First-principles data

1. CuTe2Cl (P21/c): r2SCAN+rVV10 shifted to the HSE06 gap calculated onset above band gap 0.41 eV, onset of direct absorption at 10 per μm 1.73 eV, direct absorption at 589 nm 21 per μm, efficiency of an ideal solar cell 0.5 μm thick by direct absorption 21.0 %
2. Cl3CsIn2 (No. 26): r2SCAN+rVV10 shifted to the HSE06 gap calculated onset above band gap 0.65 eV, onset of direct absorption at 10 per μm 3.01 eV, direct absorption at 589 nm 0.00 per μm, efficiency of an ideal solar cell 0.5 μm thick by direct absorption 4.4 %
3. Ag2Ba2Se5U (No. 12): r2SCAN+rVV10 shifted to the HSE06 gap calculated onset above band gap 0.38 eV, onset of direct absorption at 10 per μm 2.94 eV, direct absorption at 589 nm 0.00 per μm, efficiency of an ideal solar cell 0.5 μm thick by direct absorption 12.3 %
4. Tl2CuMnCl6 (I4/m): r2SCAN+U shifted to the HSE06 gap calculated onset above band gap 0.20 eV, onset of direct absorption at 10 per μm 1.94 eV, direct absorption at 589 nm 17 per μm, efficiency of an ideal solar cell 0.5 μm thick by direct absorption 23.1 %
5. CrF4In (No. 15): r2SCAN+U shifted to the HSE06 gap calculated onset above band gap 0.56 eV, onset of direct absorption at 10 per μm 3.41 eV, direct absorption at 589 nm 0.52 per μm, efficiency of an ideal solar cell 0.5 μm thick by direct absorption 13.0 %
6. S3SnTl (No. 2): r2SCAN+rVV10 shifted to the HSE06 gap calculated onset above band gap 0.34 eV, onset of direct absorption at 10 per μm 2.92 eV, direct absorption at 589 nm 0.00 per μm, efficiency of an ideal solar cell 0.5 μm thick by direct absorption 12.6 %
7. Li3PaS6V2 (No. 12): r2SCAN shifted to the HSE06 gap calculated onset above band gap 0.04 eV, onset of direct absorption at 10 per μm 2.52 eV, direct absorption at 589 nm 0.00 per μm, efficiency of an ideal solar cell 0.5 μm thick by direct absorption 12.0 %
8. LiMoO8Sb2 (No. 65): r2SCAN+U shifted to the HSE06 gap calculated onset above band gap 1.77 eV, onset of direct absorption at 10 per μm 3.38 eV, direct absorption at 589 nm 0.014 per μm, efficiency of an ideal solar cell 0.5 μm thick by direct absorption 5.3 %
9. 2H-S2V (No. 194): r2SCAN+rVV10 shifted to the HSE06 gap calculated onset above band gap 0.22 eV, onset of direct absorption at 10 per μm 1.47 eV, direct absorption at 589 nm 26 per μm, efficiency of an ideal solar cell 0.5 μm thick by direct absorption 20.3 %
10. Br4K10O3 (No. 139): r2SCAN+rVV10 shifted to the HSE06 gap calculated onset above band gap 0.12 eV, onset of direct absorption at 10 per μm 5.59 eV, direct absorption at 589 nm 0.00 per μm, efficiency of an ideal solar cell 0.5 μm thick by direct absorption 14.7 %
11. Rb2FeCrSe4 (Fddd): r2SCAN+rVV10 shifted to the HSE06 gap calculated onset above band gap 0.18 eV, onset of direct absorption at 10 per μm 2.57 eV, efficiency of an ideal solar cell 0.5 μm thick by direct absorption 22.4 %
12. As2CsGaRb2 (No. 72): r2SCAN+rVV10 shifted to the HSE06 gap calculated onset above band gap 0.19 eV, onset of direct absorption at 10 per μm 1.92 eV, direct absorption at 589 nm 13 per μm, efficiency of an ideal solar cell 0.5 μm thick by direct absorption 26.5 %